Computed values

* As2 Ba1 Mg1 Sn1 (Cmc2$_{1}$, #36): r2SCAN+rVV10 band-gap shift per unit pressure -2.3 meV/GPa, calculated band gap volume deformation potential 0.09 eV, calculated direct-gap volume deformation potential a$_{V}$ -1.27 eV, incompressibility K 37.9 GPa
* Ni1 O4 V1 (C2/m, #12): r2SCAN+U r.m.s. amplitude of vibration of nickel parallel to the a axis at 298 K 0.060 Å, rms displacement u$_{rms}$ of Ni along [010] at T = 298 K 0.056 Å, rms thermal displacement of Ni atoms parallel to c at 298 K 0.072 Å, r.m.s. amplitude of vibration of vanadium parallel to the a axis at 298 K 0.058 Å, rms displacement u$_{rms}$ of V along [010] at T = 298 K 0.064 Å, rms thermal displacement of V atoms parallel to c at 298 K 0.073 Å
* Ra1 S3 Sr2 (P$\bar{3}$m1, #164), (11$\bar{2}$0) face, t$_{film}$ = 8.7 Å: DFT-r2SCAN surface formation energy 0.76 J m-2
* Ba3 P4 Si2 (C2/c, #15): r2SCAN+rVV10 principal EFG component V$_{zz}$ at the Si site 3.03 ×10²¹ V/m², η of the EFG at Si 0.80